First-principles data

| Crystal | Space group | Functional | Width of the Fermi-level window between the doping limits [eV] |
|---|---|---|---|
| Zn₂SnS₄ | I4̄, #82 | derived from HSE06, and from the study of doping limits (r2SCAN, against HSE06's band edges) | 1.66 |
| BaTiN₂ | P4/nmm, #129 | derived from HSE06, and from the study of doping limits (r2SCAN, against HSE06's band edges) | 2.38 |